[r2SCAN+rVV10] C7H7NO4S (space group P21/c): average volume of carbon atoms by Bader partitioning = 10.3 Å^3, average volume of hydrogen atoms by Bader partitioning = 5.7 Å^3, average volume of oxygen atoms by Bader partitioning = 16.8 Å^3, average volume of nitrogen atoms by Bader partitioning = 7.0 Å^3, average volume of sulfur atoms by Bader partitioning = 6.8 Å^3
[hybrid DFT (HSE06)] ZnPb4S2Te3 (space group R3m, no. 160): calculated E_g^dir = 1.317 eV
[DFT (r2SCAN)] Li7Cu (space group C2/m) (remark: doubtful): a-axis lattice constant = 10.07 Å
[PET-OMAD-S+D3(BJ) (machine-learned potential)] CaZrSeO6 (space group P312, no. 149), -1.6% biaxial strain parallel to (11-20): strain energy = 3.214 meV atom⁻¹, average in-plane stress (tensile positive) = -2.681 GPa
[r2SCAN+U] Cu3PtO6 (space group P1, no. 1): D(E_F) with spin-orbit interaction = 0.22 per eV per atom
[DFT (r2SCAN)] Mg8CuAu2 (space group C2/m, no. 12): electric field gradient V_zz at Cu = 1.62 ×10²¹ V/m², Cu quadrupolar asymmetry parameter η_Q = 0.72, magnitude of C_Q(Cu) = 8.62 MHz, highest Cu NQR frequency = 4.67 MHz
[r2SCAN+rVV10] SrPdSb (space group I41md): (ρλ)_max (worst transport axis) = 27.9 ×10⁻¹⁶ Ω m²
[r2SCAN+rVV10] LaHICl (space group P63mc, no. 186), 600 K: a-axis κ_ph within one 100 nm crystallite = 2.9 W/m-K, b-axis lattice thermal conductivity of a single 100 nm grain = 2.9 W/m-K, lattice contribution to the thermal conductivity along c within one grain of size 100 nm = 0.33 W/m-K
[r2SCAN+U] MgFeF6 (space group P-1, no. 2): elastic stiffness C44 = 52.9 GPa, elastic stiffness C55 = 47.7 GPa, elastic stiffness C66 = 36.5 GPa, elastic stiffness C14 = -22.9 GPa, elastic stiffness C15 = 9.6 GPa, elastic stiffness C16 = 1.8 GPa
[DFT (r2SCAN)] TiAs (space group P63/mmc): volume = 17.3 Å³ per atom
[DFT (r2SCAN)] Li2B6O9F2 (space group Cc, no. 9) (remark: signs depend on the cell's orientation): piezoelectric constant e11 = 0.05 C m⁻², piezoelectric constant e12 = 0.30 C m⁻², piezoelectric constant e13 = -0.17 C m⁻², piezoelectric constant e15 = -0.15 C m⁻², piezoelectric constant e24 = -0.03 C m⁻², piezoelectric constant e26 = 0.26 C m⁻²
[hybrid DFT (HSE06)] Rb3CeSb2Te6 (space group C2/m, no. 12): calculated VBM–CBM gap = 1.97 eV
[DFT (r2SCAN)] Sc3Ge2 (space group P4/mbm), (210) surface: vacuum work function = 2.95 eV
[hybrid DFT (HSE06)] SrHOBr (space group P63mc, no. 186), constrained to the SrHOCl lattice: calculated E_g^dir = 6.218 eV
[DFT (LDA)] Ag2CuAsSe4 (space group I-4, no. 82): volume = 23.2 Å³ per atom
[r2SCAN+rVV10] CdIn2SnN4 (space group Pc): net magnetic moment μ = 0.00 Bohr magnetons per atom
[r2SCAN+U+rVV10] LiTlFeBr4 (space group I-4, no. 82): volume = 30.7 Å³ per atom
[r2SCAN+rVV10 with HSE06 band edges] AgInSeS (space group Cc, no. 9), interstitial H, at the chemical potential limit most favorable to the defect: formation energy with the Fermi level at midgap = 1.13 eV
[r2SCAN + SOC] cubic BaTiO3 (space group Pm-3m): r2SCAN band gap with spin-orbit coupling = 2.16 eV; vs measured: band gap 3.41 eV (thermal gap from high-temperature equilibrium conductivity (above 600 C), conductivity minimum vs PO2)
[r2SCAN+U] MgVP4O12 (space group C2/c): conduction-band effective mass = 0.53 m_e
[r2SCAN+rVV10] wurtzite-derived MgGeN2(100) surface: surface ionization energy = 5.01 eV
[DFT (r2SCAN)] Sr2ScGaS5 (space group Cmc21, no. 36) (remark: signs depend on the cell's orientation): EO coefficient r42 = -1.58 pm/V, EO coefficient r23 = -1.31 pm/V, EO coefficient r13 = 1.21 pm/V, EO coefficient r51 = 1.07 pm/V, EO coefficient r33 = -0.92 pm/V
[HSE12s+SOC] In4BAs2PSb2 (space group Cm), -2.4% biaxial strain in the (001) plane, other dimensions held: calculated VBM–CBM gap = 0.51 eV
[DFT (r2SCAN)] Sc4As3Te (space group Cmmm, no. 65): G-modulus = 58.0 GPa, Young's modulus E = 142 GPa, Poisson's ratio = 0.22, theoretical density = 5.10 g/cm³, modulus of hydrostatic compression = 86.1 GPa, elastic anisotropy (universal index) = 0.42
[DFT (r2SCAN)] ordered Hf0.5Zr2.5Zn2 (space group P4/mmm, no. 123): incompressibility = 111 GPa
[r2SCAN+rVV10] Ga2Te5 (space group I4/m, no. 87): conduction-band effective mass = 0.22 m_e
[r2SCAN + SOC] Mg2Mn3O8 (space group R3m, no. 160): Mn orbital moment for magnetization along the a axis = -0.014 μ_B
[r2SCAN with HSE06 band edges] BaCa2(CO3)2F2 (space group Cmcm), F vacancy (remark: further charges may be stable): full width at half maximum of the emission band at room temperature for hole capture at charge 0 = 0.70 eV
[DFT (r2SCAN)] Pt2Sc2O7 (space group Fd-3m, no. 227): highest polar longitudinal optical phonon frequency = 727 cm^-1
[DFT (r2SCAN)] MgAgAu2 (space group Fm-3m): ħω_p (intraband, unscreened) = 8.62 eV, plasmonic figure of merit −ε′/ε″ at 633 nm = 2.1, total solar absorptance of an opaque surface = 15 %, daylight transmittance of a 10 nm film = 32 %, average imaginary part of the interband relative permittivity (800–2500 nm) = 20
[hybrid DFT (HSE06)] Ba2Ag2AsBi (space group P-6m2, no. 187) (remark: without LO-TO splitting): highest-frequency Γ mode without LO–TO splitting = 148 cm^-1
[DFT (r2SCAN)] ScMg2Cu3 (space group P4/mmm, no. 123): 3d-projected electron count per Sc site in the occupied bands = 2.1, centre of gravity of the occupied Sc 3d states with respect to the Fermi energy = -1.97 eV, 3d-projected electron count per Cu site in the occupied bands = 9.8, centre of gravity of the occupied Cu 3d states with respect to the Fermi energy = -3.25 eV